crystal	symmetry	case	theory	remark	result
tetragonal ordered Ta2Ga0.5Al0.5	P4/mcc, #124	-	DFT-r2SCAN	-	average net Bader charge per Ta atom 0.41 e; average net Bader charge per Ga atom -1.20 e
triclinic Mn(PO4)(OH)	P-1, #2	-	r2SCAN+U	-	cell volume per atom 10.0 Å^3/atom
tetragonal Ti10CuSb5	I422, #97	-	DFT-r2SCAN	metallic, and in good metals electrons carry most of the heat	Pugh's ratio B/G 1.85; longitudinal acoustic velocity 5.74 km/s; shear sound velocity 3.22 km/s; mean sound velocity v_m 3.58 km/s; Θ_D 408 K; minimum lattice thermal conductivity 0.99 W m-1 K-1
rutile (titanium dioxide)	-	-	DD-r2SCANH	-	difference between the lowest direct and fundamental band gaps (E_dir − E_g) in DD-r2SCANH 0.00 eV
monoclinic Rb3Ce2HgS6	C2/m, #12	-	r2SCAN+rVV10	-	formation enthalpy -1.62 eV per atom
AsSeI	P21/c	-	PBE0	it relaxed far from the starting structure	formation enthalpy -0.18 eV per atom
A15 Ti3Ir	Pm-3n	neutral Ir vacancy, Ir-rich	DFT-r2SCAN	-	E_form 5.13 eV
triclinic Li3Sr2IrO6	P-1, #2	-	DFT-r2SCAN	-	magnetic moment per atom 0.00 μB per atom
tetragonal V2CuSn	I4/mcm, #140	-	DFT-r2SCAN	-	cell volume per atom 15.9 Å^3/atom
tetragonal ThAu2TlAl	P4/nmm, #129	-	DFT-r2SCAN	-	volumetric mass density 12.83 g/cc; ΔE vs. competing phases 65 meV per atom; atomization energy per atom 4.25 eV per atom; DOS at the Fermi level 0.42 per eV per atom
M'-LuTaO4	P2/c	Mo substituting for Lu, 1 in 4	DFT-HSE06	doubtful	calculated largest gap near E_F 3.093 eV
orthorhombic carbon tetrafluoride	Fdd2, #43	-	r2SCAN+D3(BJ)	-	volumetric mass density 2.330 g/cc; avg. NN distance r_NN 1.333 Å; lattice parameter a 8.433 Å; unit cell dimension b 14.36 Å; unit cell dimension c 4.145 Å; avg. 1NN shell distance (F site) 1.333 Å
orthorhombic FeCo6Ga5	Cmmm, #65	-	DFT-r2SCAN	-	magnetic moment per atom 0.00 μB per atom
hexagonal CmP3O9·3H2O	P-6, #174	-	DFT-r2SCAN	-	effective density of states in the valence band at 300 K 2e+21 cm⁻³; E(VB) − E(VB−1) in the spin channel of the valence-band maximum 0.00 eV; splitting between the highest spin-up and highest spin-down valence states 0.52 eV
tetragonal manganese gallium selenide	I-42m, #121	-	r2SCAN + SOC	-	anisotropy constant K -0.16 MJ/m³; magneto-crystalline anisotropy energy E_MCA -0.18 meV per magnetic atom
orthorhombic Si2Se	Pmmn, #59	-	rev-vdW-DF2	-	cell volume per atom 22.0 Å^3/atom